BaLaAuTeSe₂ (Cmcm), La-site Mg (Mg_La) / HSE06 / acceptor ionization energy (0/−1): 0.03 eV / trap depth E_c − E_t (0/−1): 1.74 eV
m-ZrO₂, defect pair of Zr-site Si and Zr-site Mg (Si_Zr–Mg_Zr) / PBE0 (remark: the host may rearrange around Mg_Zr–Si_Zr(0)) / trap level E_t − E_v (0/−2): 1.97 eV
K2LiAlH6 (R-3m), interstitial K / HSE06 / trap level E_t − E_v (+1/0): 3.59 eV / donor ionization energy (+1/0): 0.10 eV
hexagonal Ga₂S₃ (P6₁), Ga self-interstitial (Gaᵢ) / r2SCAN with HSE06 band edges / trap level E_t − E_v (+3/+1): 1.59 eV / trap depth E_c − E_t (+3/+1): 1.34 eV / trap level E_t − E_v (+1/0): 1.95 eV / donor ionization energy (+1/0): 0.98 eV / acceptor ionization energy (0/−1): 2.61 eV / trap depth E_c − E_t (0/−1): 0.31 eV
HfSnSi₂O₇ (C2), Hf-site Nb (Nb_Hf) / r2SCAN with HSE06 band edges / trap level E_t − E_v (+1/0): 2.05 eV / acceptor ionization energy (0/−1): 2.80 eV / trap level E_t − E_v (−1/−2): 3.27 eV / trap depth E_c − E_t (−1/−2): 0.89 eV
corundum (Al₂O₃), defect pair of Al-site Mg and Al-site Ca (Mg_Al–Ca_Al) / PBE0 / acceptor ionization energy (0/−1): 1.66 eV / trap level E_t − E_v (−1/−2): 2.17 eV
Pd(IO3)2 (Pbca), O vacancy, site 8c at 0.18 -0.01 0.45 / HSE06 / acceptor ionization energy (0/−1): 2.02 eV / trap depth E_c − E_t (0/−1): 0.83 eV
ZnGa₂SiAs₄ (I4̄2m), Zn-on-Ga antisite defect (Zn_Ga) / HSE06 / acceptor ionization energy (0/−1): 0.02 eV / trap depth E_c − E_t (0/−1): 1.66 eV
rutile GeO₂, defect pair of a Ge vacancy and O-site F (V_Ge–F_O) / r²SCAN (remark: F_O–v_Ge can rearrange into a lower defect) / trap level E_t − E_v (−2/−3): 1.00 eV
TmAgSe₂ (P2₁2₁2₁), Se-site Br (Br_Se), site 4a: 0.23 0.58 0.73 / r2SCAN with HSE06 band edges (remark: 4f levels left out) / trap level E_t − E_v (+1/0): 2.01 eV / donor ionization energy (+1/0): 0.04 eV
MgCd3S4 (P-43m), Er on Cd's site / r2SCAN+rVV10 with HSE06 band edges (remark: 4f levels left out) / trap level E_t − E_v (+1/0): 2.65 eV / donor ionization energy (+1/0): 0.04 eV
cubic CsK₂Sb, K-site Ba (Ba_K) / r2SCAN+rVV10 with HSE06 band edges / trap level E_t − E_v (+1/0): 1.76 eV / donor ionization energy (+1/0): 0.01 eV